First-principles data

r²SCANh predicts that Na2BeGeO4 (I-4) has a unit cell volume of 176.5 Å³ and a number of atoms in the cell of 16.

DFT-r2SCAN gives iron germanide (Fe₃Ge) (#223) a unit cell volume of 99.02 Å³, a number of formula units Z of 2 and a volume per atom of 12.38 Å³.

MACE-MPA-0 (machine-learned potential) predicts that HfZrMoZn intermetallic (#99) has a unit cell volume (Z = 1) of 74.74 Å³.

DFT-r2SCAN predicts that C15 PrPt₂ has a unit cell volume (Z = 8) of 471.6 Å³ and a volume per atom of 19.65 Å³.

r²SCAN+U+rVV10 predicts that lead manganese zirconium oxide (PbMnZrO₅) (#155) has a unit cell volume (hexagonal axes) of 2344 Å³, a number of atoms in the cell of 192 and a volume per atom of 12.21 Å³.

DFT-PBEsol gives ordered Cd₀.₂Zn₀.₈Te (#8) a unit cell volume (20 atoms) of 581.0 Å³ and a volume per atom of 29.05 Å³.

DFT-r2SCAN predicts that TaPd₈ intermetallic (#139) has a unit cell volume of 270.5 Å³ and a number of formula units Z of 2.

SevenNet-0+D3(BJ) (machine-learned potential) predicts that RbAgO (I4/mmm) has a unit cell volume (Z = 8) of 587.0 Å³ and a volume per atom of 24.46 Å³.

r²SCAN-L predicts that cesium rubidium tungsten fluoride (Cs₂RbWF₆) (#225) has a unit cell volume of 825.6 Å³ and a number of formula units Z of 4.

DFT-PBEsol predicts that NaGaSn (P63/mmc) has a unit cell volume (6 atoms) of 162.6 Å³ and a volume per atom of 27.10 Å³.

DFT-r2SCAN predicts that cesium potassium magnesium fluoride (CsK₃Mg₄F₁₂) (#63) has a unit cell volume (80 atoms) of 1081 Å³ and a volume per atom of 13.51 Å³.

DFT-PBE gives Au2In3Sb (R3m) a unit cell volume (hexagonal axes) of 466.7 Å³ and a number of atoms in the cell of 18.